Al2BiO6Ru in R3, rhombohedral
functional: SCAN
magnetic moment per formula unit: 0.00 μB